| Crystal | Space group | System | Theory | Remark | Heat of formation [eV atom⁻¹] |
|---|---|---|---|---|---|
| AgIn3P2Te2 | P-4m2, No. 115 | - | r2SCAN+rVV10 | - | -0.31 |
| Sr2Cu3O5 | Cmmm, No. 65 | - | mBEEF | doubtful: it includes the strain energy of another functional's geometry | -1.68 |
| CuSnF6 | C2/c, No. 15 | - | DFT (r2SCAN) | - | -2.37 |
| MgWAg2 | Pmma | no spin | DFT (r2SCAN) | - | -0.07 |
| Ni2Cu3Ag3Al2 | Pm | - | TM | doubtful: it includes the strain energy of another functional's geometry | 0.10 |
| Y2Ir7B3 | P6/mmm, No. 191 | - | DFT (r2SCAN) | - | -0.66 |
| zircon-type lutetium orthovanadate | I41/amd, No. 141 | - | rVV10 | - | -3.17 |
| BaSb2P | C2/m, No. 12 | - | r2SCAN+rVV10 | - | -0.64 |